Computed values

Compound	Symmetry	Case	Functional	Remark	Result
WFeNi2	No. 139	-	r²SCAN	-	electrons per atom (filled shells, W 5d) 5.1; band centre from the Fermi level (filled shells, W 5d) -3.54 eV; electrons per atom (filled shells, Fe 3d) 6.7; band centre from the Fermi level (filled shells, Fe 3d) -3.10 eV; electrons per atom (filled shells, Ni 3d) 8.8; band centre from the Fermi level (filled shells, Ni 3d) -2.62 eV
WNi	No. 123	with the lattice vectors of WIr	LDA	-	net magnetic moment 0.00 μB/atom
Ti2Zn2GaAl	P-6m2	-	r²SCAN	-	colour CIELAB (L*) 71; colour CIELAB (a*) 4; colour CIELAB (b*) 2; colour CIELAB (C*) 5
YAuGa3	No. 107	-	r²SCAN	-	absorption of a small sphere in water (400 to 700 nm) 11 μm²/μm³; absorption of a small sphere in water (700 to 1350 nm) 3.4 μm²/μm³
cubic double perovskite Sr2AlTaO6	-	temperature: 300	r²SCAN	-	lattice thermal conductivity along c at 300 K by the Boltzmann equation in r2SCAN 9.44 W/(m K)
LaCeMo2O8	No. 82	-	HSE06	-	computed least direct gap 1.75 eV
C16H11NO2	No. 2	-	r2SCAN+rVV10	-	elastic constant (C44) 26.3 GPa; elastic constant (C55) 13.8 GPa; elastic constant (C66) 8.7 GPa; elastic constant (C14) 4.2 GPa; elastic constant (C15) 7.0 GPa; elastic constant (C16) 0.7 GPa
amorphous Zr56Ti33Si11	-	-	r²SCAN	a learned potential made the glass	density 5.75 g/cm³
Ta11Cr4	P42/mnm	-	r²SCAN	-	net magnetic moment 0.00 μB/atom
CsCrV2O7	No. 13	-	r2SCAN+U	-	mean electron effective mass 7.60 m_e
ordered Si0.5Sn0.25Ge0.25	No. 9	under uniaxial strain of -2% in the [001] direction	HSE06	-	longest distance from Ge to its first shell of neighbours 2.630 Å; mean transverse strain 0.428 %
Ba6PtAu2S	No. 146	-	r²SCAN	-	mean Bader basin volume (Ba) 37.7 Å³; mean Bader basin volume (Pt) 46.0 Å³; mean Bader basin volume (Au) 53.8 Å³; mean Bader basin volume (S) 38.4 Å³
amorphous TeO2	-	interstitial silver atom (Ag_i), EF = E_VBM, μ_Ag = E(fcc Ag) per atom, average over sites	r²SCAN	the same calculation in HSE06 failed its lab check; a learned potential made the glass	formation energy (charge +3) -1.96 eV; formation energy (charge +2) -0.93 eV; formation energy (charge +1) -0.78 eV; formation energy (charge 0) 1.64 eV; formation energy (charge -1) 3.04 eV
Ru0.5Sc0.5Al	Pm-3m	random alloy	r²SCAN	The cell didn't keep the structure that is given, since its atoms moved up to 1.5 Å from their sites and it was strained by 7%, so its values are those of a distorted form	formation energy -0.56 eV/atom
DyFe2SiC	No. 63	-	r²SCAN	-	plasma frequency 2.22 eV; rms Fermi velocity 2.75 ×10⁵ m/s; resistivity times mean free path 30.1 ×10⁻¹⁶ Ω m²; lowest plasma frequency 1.82 eV; highest plasma frequency 2.45 eV; resistivity times mean free path along best axis 26.1 ×10⁻¹⁶ Ω m²
interface between Pd(111) and HfO2(111) (baddeleyite type)	-	-	r2SCAN+rVV10	this method failed a lab check: a work of adhesion's change between two substrates	work of separation 1.28 J/m²; work of adhesion (at most twice the metal's surface energy) 1.28 J/m²; contact angle 109 degrees
amorphous Sr0.5Ta0.5O1.07N0.46–4H-SiC interface	-	-	r2SCAN with hybrid band edges	a learned potential made the glass; this method failed a lab check: barrier for electrons	electron barrier 0.248 eV
LiTlS	No. 156	applied [0001]–[1-100] shear of +3.38%	HSEsol	-	computed band gap 1.78 eV
BiMn6O8(PO4)	F-43m	-	r2SCAN+U	-	sizes of spin moments (with spin-orbit coupling, Mn) 3.73 μB; net spin moment (with spin-orbit coupling) 25.99 μB per formula unit
ordered BeTe0.5S0.5	No. 122	absolute temperature 600 K	r²SCAN	-	frequency below which heat is carried (50%) 58 cm-1; frequency below which heat is carried (90%) 126 cm-1
ordered Ni2Ga0.5Al0.5	No. 12	-	r²SCAN	-	interband ε2 (0.5 eV) 60; interband ε2 (0.75 eV) 38; interband ε2 (1 eV) 28; interband ε2 (1.25 eV) 22; interband ε2 (1.5 eV) 17; interband ε2 (2 eV) 12
krieselite (Al2GeO4F2)	-	free carriers (electrons)	HSE06 + spin-orbit coupling	-	Seebeck coefficient at 600 K (doping 1e+18 per cm³) -479 μV/K; Seebeck coefficient at 600 K (doping 1e+19 per cm³) -284 μV/K; Seebeck coefficient at 600 K (doping 1e+20 per cm³) -114 μV/K
Ag3NiF7	No. 12	-	HSE06	-	computed band gap 1.13 eV
La4Sn2C	No. 139	-	r²SCAN	-	absorption of a small sphere in water (400 to 700 nm) 16 μm²/μm³; absorption of a small sphere in water (700 to 1350 nm) 6.0 μm²/μm³
Co2CrGe	Fm-3m	-	r²SCAN	-	interband ε2 (0.5 eV) 18; interband ε2 (0.75 eV) 22; interband ε2 (1 eV) 21; interband ε2 (1.25 eV) 14; interband ε2 (1.5 eV) 12; interband ε2 (2 eV) 18
K3AmSb2O6	No. 164	-	r²SCAN	-	electron mass (in the ab plane) 1.7 m_e; electron mass (along c) 2.7 m_e
Y3Bi5O12	No. 217	-	r²SCAN	signs depend on the cell's orientation	piezoelectric strain coefficient (d14) 6.3 pC/N
monoclinic HfO2	P21/c	In on Hf's site next to interstitial Li	r²SCAN	some electrons of In_Hf–Li_i(-2) may be the host's own; some electrons of Li_i(-1) may be the host's own	binding energy (positive if they attract) (In_Hf(-1) + Li_i(-1) → In_Hf–Li_i(-2)) 0.24 eV
Rh2ZrAl	No. 225	-	r²SCAN	-	unscreened plasma energy of free electrons 4.32 eV; lowest plasmon 15.69 eV; sunlight absorbed by an opaque piece 53 %; daylight through a 10 nm film 42 %; mean interband ε2 from 800 to 2500 nm 18
Al0.4375Ga0.5625N/Al0.125Ga0.875N on AlN(0001)	-	-	HSE06 + spin-orbit coupling	this method failed a lab check: barrier for holes	hole barrier from the first layer into the second -0.295 eV
IrPd3Ga4	No. 146	-	r²SCAN	-	wavelength (dip in reflectance) 600 nm; reflectance (dip in reflectance) 46 %
ordered Cs1.5Na0.5AgP	No. 6	-	HSE06	-	computed least direct gap 1.56 eV; computed band gap with spin-orbit coupling 1.49 eV